Simulation summary

| compound | symmetry | system | theory | result | measured |
|---|---|---|---|---|---|
| orthorhombic LuAlO3 (LuAP) | Pmc2_1 | - | DFT-PBEsol | lowest optical phonon at the zone centre (negative if imaginary) 82.34 cm⁻¹; mean lattice thermal conductivity at 300 K 7.960 W/(m K); mean lattice thermal conductivity at 300 K with a single isotope of each element 7.963 W/(m K) | LuAlO3 (perovskite, Pnma): thermal conductivity = 11 W/(m K) (298 K, undoped, average of literature values) |
| monoclinic In2GeBi2 | C2/m | on the lattice of In2SnBi2 | DFT-PBEsol | lowest optical phonon at the zone centre (negative if imaginary) 18.82 cm⁻¹ | - |
| rhombohedral Rh2PtCuAl4 | R-3m | - | DFT-HSE06 | lowest optical phonon at the zone centre (negative if imaginary) 79.44 cm⁻¹ | - |
| tetragonal Sn3HfO8 | P-4m2 | at 2.5 GPa | PET-MAD-S 1.6+D3(BJ) (machine-learned potential) | lowest optical phonon at the zone centre (negative if imaginary) 34.77 cm⁻¹ | - |
| rhombohedral Sn3Ge3Si4 | R3m | - | PET-OMat-S (machine-learned potential) | lowest optical phonon at the zone centre (negative if imaginary) 35.28 cm⁻¹ | - |
| tetragonal CdSnS2 | P4/mmm | - | DFT-r2SCAN | lowest optical phonon at the zone centre (negative if imaginary) 41.96 cm⁻¹ | - |
| W2Mo4RuAg | Pmmm | - | PET-OMAD-S (machine-learned potential) | lowest optical phonon at the zone centre (negative if imaginary) 77.01 cm⁻¹ | - |
| orthorhombic Pd3Cu2Ge | Cmmm | - | DFT-HSE06 | lowest optical phonon at the zone centre (negative if imaginary) 89.91 cm⁻¹ | - |
| tetragonal MgBe4SSe4 | I-4m2 | - | PET-MAD-S 1.6 (machine-learned potential) | lowest optical phonon at the zone centre (negative if imaginary) 66.68 cm⁻¹ | - |
| cubic zirconium dioxide | Fm-3m | - | DFT-PBEsol | lowest optical phonon at the zone centre (negative if imaginary) 246.5 cm⁻¹ | - |
| InGa3Al4N8 | P3m1 | - | DFT-r2SCAN | lowest optical phonon at the zone centre (negative if imaginary) 59.24 cm⁻¹; mean lattice thermal conductivity at 300 K 98.38 W/(m K); lattice thermal conductivity across the c axis at 300 K 126.6 W/(m K); lattice thermal conductivity along the c axis at 300 K 41.99 W/(m K); mean lattice thermal conductivity at 300 K with a single isotope of each element 102.8 W/(m K) | - |
| cubic Pb3SnO | Pm-3m | - | MACE-MPA-0 (machine-learned potential) | lowest optical phonon at the zone centre (negative if imaginary) -53.51 cm⁻¹ | - |
| orthorhombic Cs3Au2Br | Immm | - | DFT-PBEsol | lowest optical phonon at the zone centre (negative if imaginary) 24.80 cm⁻¹; mean electronic relative permittivity 3.521; long-wavelength refractive index (mean over directions) 1.877 | - |
| monoclinic In5P4Sb | Cm | +2% uniaxial strain along [100] | DFT-PBEsol | lowest optical phonon at the zone centre (negative if imaginary) 40.73 cm⁻¹ | - |
| C54 titanium disilicide | - | -2.4% uniaxial strain along [100] | DFT-PBEsol | lowest optical phonon at the zone centre (negative if imaginary) 193.2 cm⁻¹ | - |
| SnSi6C | P3m1 | at 10 GPa | PET-MAD-S 1.6 (machine-learned potential) | lowest optical phonon at the zone centre (negative if imaginary) 53.56 cm⁻¹ | - |